Calculated properties

titanium niobium carbide (TiNb2C2) (R-3m) by r2SCAN, quasi-harmonic to first order, at constant pressure, with the electrons' part, if any => heat capacity at constant pressure at 300 K by r2SCAN 95.0 J/(mol K)